Calculated properties

r2SCAN gives zinc succinate (ZnH4C4O4) (space group C2/c) an isochoric heat capacity (50 K) of 36 J/(mol K), an isochoric heat capacity (100 K) of 72 J/(mol K), an isochoric heat capacity (200 K) of 113 J/(mol K), an isochoric heat capacity (298 K) of 146 J/(mol K), an isochoric heat capacity (600 K) of 218 J/(mol K) and an isochoric heat capacity (1000 K) of 265 J/(mol K).
r²SCAN+rVV10 predicts that K4Na2SbAs (space group P-6m2) has an isochoric heat capacity (50 K) of 100.8 J/(mol K), an isochoric heat capacity (100 K) of 162.4 J/(mol K), an isochoric heat capacity (200 K) of 188.8 J/(mol K), an isochoric heat capacity (298 K) of 194.4 J/(mol K), an isochoric heat capacity (600 K) of 198.4 J/(mol K) and an isochoric heat capacity (1000 K) of 199.2 J/(mol K).
r2SCAN predicts that LaSnF7 (space group P2_1/c) has an isochoric heat capacity (50 K) of 48.6 J/(mol K), an isochoric heat capacity (100 K) of 108.0 J/(mol K), an isochoric heat capacity (200 K) of 166.5 J/(mol K), an isochoric heat capacity (298 K) of 191.7 J/(mol K), an isochoric heat capacity (600 K) of 215.1 J/(mol K) and an isochoric heat capacity (1000 K) of 220.5 J/(mol K).
r²SCAN+rVV10 gives ordered Mg0.25Hg0.75S (space group P-43m) an isochoric heat capacity (50 K) of 18.8 J/(mol K), an isochoric heat capacity (100 K) of 30.2 J/(mol K), an isochoric heat capacity (200 K) of 42.2 J/(mol K), an isochoric heat capacity (298 K) of 46.0 J/(mol K), an isochoric heat capacity (600 K) of 48.8 J/(mol K) and an isochoric heat capacity (1000 K) of 49.6 J/(mol K).
r²SCAN+U gives MgNiF4 (space group I41md) an isochoric heat capacity (50 K) of 13.2 J/(mol K), an isochoric heat capacity (100 K) of 48.6 J/(mol K), an isochoric heat capacity (200 K) of 100.2 J/(mol K), an isochoric heat capacity (298 K) of 122.4 J/(mol K), an isochoric heat capacity (600 K) of 142.2 J/(mol K) and an isochoric heat capacity (1000 K) of 147.0 J/(mol K).
r²SCAN+U predicts that langasite Ba3Fe3TaSi2O14 has an isochoric heat capacity (50 K) of 94 J/(mol K), an isochoric heat capacity (100 K) of 207 J/(mol K), an isochoric heat capacity (200 K) of 347 J/(mol K), an isochoric heat capacity (298 K) of 428 J/(mol K), an isochoric heat capacity (600 K) of 522 J/(mol K) and an isochoric heat capacity (1000 K) of 554 J/(mol K).
r²SCAN+rVV10 predicts that spinel Y2MgTe4 has an isochoric heat capacity (50 K) of 79.1 J/(mol K), an isochoric heat capacity (100 K) of 132.3 J/(mol K), an isochoric heat capacity (200 K) of 161.7 J/(mol K), an isochoric heat capacity (298 K) of 168.7 J/(mol K), an isochoric heat capacity (600 K) of 172.9 J/(mol K) and an isochoric heat capacity (1000 K) of 174.3 J/(mol K).
r2SCAN predicts that GdPS (space group Pnma) has an isochoric heat capacity (50 K) of 16.2 J/(mol K), an isochoric heat capacity (100 K) of 39.3 J/(mol K), an isochoric heat capacity (200 K) of 60.9 J/(mol K), an isochoric heat capacity (298 K) of 67.8 J/(mol K), an isochoric heat capacity (600 K) of 72.9 J/(mol K) and an isochoric heat capacity (1000 K) of 74.1 J/(mol K).
r2SCAN predicts that Ca(PF6)F (space group P-1) has an isochoric heat capacity (50 K) of 32.4 J/(mol K), an isochoric heat capacity (100 K) of 72.0 J/(mol K), an isochoric heat capacity (200 K) of 129.6 J/(mol K), an isochoric heat capacity (298 K) of 164.7 J/(mol K), an isochoric heat capacity (600 K) of 204.3 J/(mol K) and an isochoric heat capacity (1000 K) of 216.9 J/(mol K).
r²SCAN+rVV10 predicts that Sr2Mg2Sb3 (space group C2/m) has an isochoric heat capacity (50 K) of 72.8 J/(mol K), an isochoric heat capacity (100 K) of 127.4 J/(mol K), an isochoric heat capacity (200 K) of 158.9 J/(mol K), an isochoric heat capacity (298 K) of 167.3 J/(mol K), an isochoric heat capacity (600 K) of 172.9 J/(mol K) and an isochoric heat capacity (1000 K) of 173.6 J/(mol K).
r2SCAN predicts that BaGa2O4 (space group Cc) has an isochoric heat capacity (50 K) of 30.8 J/(mol K), an isochoric heat capacity (100 K) of 65.8 J/(mol K), an isochoric heat capacity (200 K) of 110.6 J/(mol K), an isochoric heat capacity (298 K) of 135.8 J/(mol K), an isochoric heat capacity (600 K) of 162.4 J/(mol K) and an isochoric heat capacity (1000 K) of 170.1 J/(mol K).
r2SCAN gives Cu2ZnSiSe3S (space group Cm) an isochoric heat capacity (50 K) of 59.2 J/(mol K), an isochoric heat capacity (100 K) of 118.4 J/(mol K), an isochoric heat capacity (200 K) of 167.2 J/(mol K), an isochoric heat capacity (298 K) of 183.2 J/(mol K), an isochoric heat capacity (600 K) of 195.2 J/(mol K) and an isochoric heat capacity (1000 K) of 197.6 J/(mol K).
r2SCAN predicts that CaZrV2O8 (space group I-4m2) has an isochoric heat capacity (50 K) of 26 J/(mol K), an isochoric heat capacity (100 K) of 91 J/(mol K), an isochoric heat capacity (200 K) of 176 J/(mol K), an isochoric heat capacity (298 K) of 220 J/(mol K), an isochoric heat capacity (600 K) of 271 J/(mol K) and an isochoric heat capacity (1000 K) of 288 J/(mol K).
r2SCAN gives BaNd2CuO5 (space group P4/mbm) an isochoric heat capacity (50 K) of 41.4 J/(mol K), an isochoric heat capacity (100 K) of 99.9 J/(mol K), an isochoric heat capacity (200 K) of 163.8 J/(mol K), an isochoric heat capacity (298 K) of 190.8 J/(mol K), an isochoric heat capacity (600 K) of 214.2 J/(mol K) and an isochoric heat capacity (1000 K) of 220.5 J/(mol K).
r²SCAN+U gives cesium hexafluorouranate(V) (CsUF6) (space group R-3) an isochoric heat capacity (50 K) of 73.6 J/(mol K), an isochoric heat capacity (100 K) of 118.4 J/(mol K), an isochoric heat capacity (200 K) of 157.6 J/(mol K), an isochoric heat capacity (298 K) of 176.0 J/(mol K), an isochoric heat capacity (600 K) of 192.8 J/(mol K) and an isochoric heat capacity (1000 K) of 196.8 J/(mol K).
r2SCAN predicts that Y2Zn17 (space group R-3m) has an isochoric heat capacity (50 K) of 165 J/(mol K), an isochoric heat capacity (100 K) of 338 J/(mol K), an isochoric heat capacity (200 K) of 431 J/(mol K), an isochoric heat capacity (298 K) of 454 J/(mol K), an isochoric heat capacity (600 K) of 469 J/(mol K) and an isochoric heat capacity (1000 K) of 471 J/(mol K).
r2SCAN gives lead(II) fluoride (PbF2) (space group Fm-3m) an isochoric heat capacity (50 K) of 27.6 J/(mol K), an isochoric heat capacity (100 K) of 51.0 J/(mol K), an isochoric heat capacity (200 K) of 66.6 J/(mol K), an isochoric heat capacity (298 K) of 70.8 J/(mol K), an isochoric heat capacity (600 K) of 73.8 J/(mol K) and an isochoric heat capacity (1000 K) of 74.4 J/(mol K). Experiment gives it a heat capacity of 74.27 J/(mol K) (beta, 298.15 K).
r2SCAN gives TiGeO4 (space group P2_1/c) an isochoric heat capacity (50 K) of 9.0 J/(mol K), an isochoric heat capacity (100 K) of 33.0 J/(mol K), an isochoric heat capacity (200 K) of 79.8 J/(mol K), an isochoric heat capacity (298 K) of 106.8 J/(mol K), an isochoric heat capacity (600 K) of 136.2 J/(mol K) and an isochoric heat capacity (1000 K) of 144.6 J/(mol K).
r2SCAN gives LiCa2SiN3 (space group P21/c) an isochoric heat capacity (50 K) of 13.3 J/(mol K), an isochoric heat capacity (100 K) of 45.5 J/(mol K), an isochoric heat capacity (200 K) of 97.3 J/(mol K), an isochoric heat capacity (298 K) of 126.0 J/(mol K), an isochoric heat capacity (600 K) of 158.9 J/(mol K) and an isochoric heat capacity (1000 K) of 168.7 J/(mol K).
r2SCAN gives DyAgSn (space group P6_3mc) an isochoric heat capacity (50 K) of 36.9 J/(mol K), an isochoric heat capacity (100 K) of 60.6 J/(mol K), an isochoric heat capacity (200 K) of 70.8 J/(mol K), an isochoric heat capacity (298 K) of 72.9 J/(mol K), an isochoric heat capacity (600 K) of 74.4 J/(mol K) and an isochoric heat capacity (1000 K) of 74.7 J/(mol K).
r2SCAN predicts that BiPtScO6 (space group P4_2nm) has an isochoric heat capacity (50 K) of 25.2 J/(mol K), an isochoric heat capacity (100 K) of 70.2 J/(mol K), an isochoric heat capacity (200 K) of 134.1 J/(mol K), an isochoric heat capacity (298 K) of 170.1 J/(mol K), an isochoric heat capacity (600 K) of 207.9 J/(mol K) and an isochoric heat capacity (1000 K) of 217.8 J/(mol K).
r2SCAN gives barium hexafluorostannate (BaSnF6) (space group R-3) an isochoric heat capacity (50 K) of 46.4 J/(mol K), an isochoric heat capacity (100 K) of 96.8 J/(mol K), an isochoric heat capacity (200 K) of 147.2 J/(mol K), an isochoric heat capacity (298 K) of 170.4 J/(mol K), an isochoric heat capacity (600 K) of 191.2 J/(mol K) and an isochoric heat capacity (1000 K) of 196.0 J/(mol K).
r²SCAN+rVV10 gives AuSb2Xe2F12 (space group P-1) an isochoric heat capacity (50 K) of 131 J/(mol K), an isochoric heat capacity (100 K) of 218 J/(mol K), an isochoric heat capacity (200 K) of 309 J/(mol K), an isochoric heat capacity (298 K) of 355 J/(mol K), an isochoric heat capacity (600 K) of 403 J/(mol K) and an isochoric heat capacity (1000 K) of 416 J/(mol K).
r²SCAN+rVV10 gives AgPSe3 (space group C2/m) an isochoric heat capacity (50 K) of 54.0 J/(mol K), an isochoric heat capacity (100 K) of 84.0 J/(mol K), an isochoric heat capacity (200 K) of 107.0 J/(mol K), an isochoric heat capacity (298 K) of 115.5 J/(mol K), an isochoric heat capacity (600 K) of 122.0 J/(mol K) and an isochoric heat capacity (1000 K) of 124.0 J/(mol K).